Computed values

We ran PBEsol on Co₄SnSi₇ in P4̄3m and found that its average linear thermal expansion coefficient at 300 K is 9.107 ppm/°C, its mode-averaged Grüneisen parameter at T = 300 K is 1.798, its isobaric heat capacity at 300 K is 266.9 J/(mol K) and its entropy at 298.15 K is 275.8 J/(mol K). We ran r2SCAN on RhPd₂PtGa₂ in Pmc2₁ and found that its E_above_hull is 3 meV/atom, its atomization energy per atom is 4.77 eV per atom, its electronic DOS g(EF) is 0.38 per eV per atom, its band value of the electronic specific heat coefficient is 5.34 mJ/(mol K²), its crystal density is 12.46 g/cm³ and its formation energy with SOC is -0.589 eV per atom. We ran PBEsol+DMFT on L12 titanium trialuminide (TiAl3) in Pm3̄m and found that its electronic heat capacity coefficient is 5.792 mJ/(mol K²). We ran r²SCAN+rVV10 on AgMn₂SnSe₄ in I4̄2m and found that its E_above_hull is 104 meV/atom, its atomization energy per atom is 3.59 eV per atom, its electronic DOS g(EF) is 0.03 per eV per atom, its band value of the electronic specific heat coefficient is 0.56 mJ/(mol K²), its crystal density is 5.04 g/cm³ and its formation energy with SOC is -0.536 eV per atom.